Computed values

SrCaSbI in R3m, #160 by rev-vdW-DF2 => conventional cell volume (hexagonal axes) 437.8 Å³, number of formula units Z 3
Ni2VSn in I4/mmm by r2SCAN => conventional cell volume (Z = 4) 256.5 Å³
alpha-AgGaO₂ by LDA => conventional cell volume (hexagonal axes, 12 atoms) 138.6 Å³
HfV2N3 in I4/mmm by PBEsol => conventional cell volume (12 atoms) 116.2 Å³, volume per atom 9.680 Å³
iron cobalt nickel boride (Fe₆CoNiB₈) in C2, #5 by MACE-MPA-0 (machine-learned potential) => conventional cell volume 249.4 Å³, number of atoms in the cell 32
Ba3Ge4Se in I4/mcm by r2SCAN+rVV10 => conventional cell volume 985.6 Å³, number of formula units Z 4
strontium aluminum zirconium oxide (SrAl₂ZrO₆) in P3̄m1, #164 by PBE => conventional cell volume 123.9 Å³, number of formula units Z 1
La-Pd-Au compound La₂PdAu₃ in Pmm2, #25 by r2SCAN => conventional cell volume 144.2 Å³, number of atoms in the cell 6
yttrium plutonium oxide (YPuO₄) in P4/mmm, #123 by r2SCAN+U => conventional cell volume 75.06 Å³, number of formula units Z 1
titanium carbide (Ti₆C) in P3̄1m, #162 by r2SCAN => conventional cell volume 110.7 Å³, number of atoms in the cell 7
La₂Fe₂Si₂N in C2/m, #12 by r2SCAN => conventional cell volume (Z = 2) 254.5 Å³
zirconium manganese gallium germanide (ZrMn₆GaGe₅) in P6̄m2, #187 by r2SCAN => conventional cell volume (13 atoms) 184.6 Å³, volume per atom 14.20 Å³
Sc-Cu-Al compound Sc₆Cu₁₆Al₇ in Fm3̄m, #225 by r2SCAN => conventional cell volume (116 atoms) 1684 Å³
calcium ruthenium nickel germanide (Ca₂RuNiGe₂) in P4̄m2, #115 by PET-OMat-S (machine-learned potential) => conventional cell volume (Z = 1) 119.8 Å³
zirconium tungsten oxide (ZrWO₅) in I4mm, #107 by PBE => conventional cell volume (Z = 2) 276.3 Å³
titanium silicide (Ti₂Si₃) in P4̄c2, #116 by PET-OMat-S (machine-learned potential) => conventional cell volume (20 atoms) 335.0 Å³